Within DFT (r2SCAN), tetragonal NbPt [P4/mmm, #123] is found to have a volume of the conventional unit cell (2 atoms) of 32.31 Å³. Within MACE-MPA-0 (machine-learned potential), SrHfSb [I4/mmm] is found to have a volume of the conventional unit cell of 348.9 Å³ and a number of formula units Z of 4. Within hybrid DFT (HSE06), WTiC2 [R-3m] is found to have a volume of the conventional unit cell (hexagonal axes) of 120.3 Å³ and a number of atoms in the cell of 12. tetragonal La4Y4Bi3Sb [I4mm, #107] was studied in hybrid DFT (HSE06), where its volume of the conventional unit cell equals 772.2 Å³, its number of formula units Z equals 2 and its volume per atom equals 32.17 Å³. La4Bi3Te [I4/mmm] was studied in DFT (r2SCAN), where its volume of the conventional unit cell equals 580.0 Å³ and its number of formula units Z equals 2. Within DFT (PBEsol), rock-salt CaS [Fm-3m] is found to have a volume of the conventional unit cell (Z = 4) of 179.6 Å³ and a volume per atom of 22.45 Å³. Within r²SCAN+rVV10, Rb2TiO3 [Cmce] is found to have a volume of the conventional unit cell (48 atoms) of 933.1 Å³. monoclinic CH3ON5 [Cc, #9] was studied in r²SCAN+rVV10, where its volume of the conventional unit cell equals 372.0 Å³ and its number of formula units Z equals 4. BaCaTaNbO6 [F-43m] was studied in DFT (PBEsol), where its volume of the conventional unit cell equals 524.8 Å³ and its number of formula units Z equals 4. Within DFT (r2SCAN), monoclinic Sr5Ga2 [C2/c, #15] is found to have a volume of the conventional unit cell of 1138 Å³, a number of atoms in the cell of 28 and a volume per atom of 40.63 Å³. Within DFT (r2SCAN), EuPt2Si2 [P4/nmm] is found to have a volume of the conventional unit cell (10 atoms) of 177.8 Å³ and a volume per atom of 17.78 Å³. cubic cesium hexaiodostannate [Fm-3m, #225] was studied in AM05, where its volume of the conventional unit cell equals 1700 Å³, its number of atoms in the cell equals 36 and its volume per atom equals 47.22 Å³. rhombohedral La3Fe2H13 [R3m, #160] was studied in DFT (r2SCAN), where its volume of the conventional unit cell (hexagonal axes) equals 588.6 Å³, its number of atoms in the cell equals 54 and its volume per atom equals 10.90 Å³. monoclinic Pd5Au7 [C2/m, #12] was studied in DFT (r2SCAN), where its volume of the conventional unit cell (Z = 2) equals 394.1 Å³. orthorhombic IrNiSi2 [Pmc21, #26] was studied in MACE-MPA-0 (machine-learned potential), where its volume of the conventional unit cell (8 atoms) equals 106.4 Å³. Within DFT (LDA), tetragonal VTa2MoSi8 [P4/mmm, #123] is found to have a volume of the conventional unit cell (Z = 1) of 161.5 Å³ and a volume per atom of 13.45 Å³. LaLuCu2O4 [P-3m1] was studied in AM05, where its volume of the conventional unit cell (8 atoms) equals 130.6 Å³. Within hybrid DFT (HSE06), K4AgAu3C8 [Fmmm] is found to have a volume of the conventional unit cell of 1670 Å³, a number of atoms in the cell of 64 and a volume per atom of 26.09 Å³. CeMoN2 [Pnma] was studied in DFT (r2SCAN), where its volume of the conventional unit cell (Z = 4) equals 202.2 Å³. Within DFT (r2SCAN), orthorhombic CuCrHfS4 [Imma, #74] is found to have a volume of the conventional unit cell (Z = 4) of 522.5 Å³. Within PET-OMat-S (machine-learned potential), Ta2W2Ti [P-1] is found to have a volume of the conventional unit cell of 85.25 Å³, a number of formula units Z of 1 and a volume per atom of 17.05 Å³. orthorhombic BaNbB4 [Cmmm, #65] was studied in DFT (PBEsol), where its volume of the conventional unit cell (Z = 2) equals 139.2 Å³. C18H28N2O9 [C2] was studied in r²SCAN+rVV10, where its volume of the conventional unit cell equals 979.3 Å³ and its number of formula units Z equals 2. Within DFT (LDA), cubic K3ScF6 is found to have a volume of the conventional unit cell of 663.7 Å³ and a number of formula units Z of 4.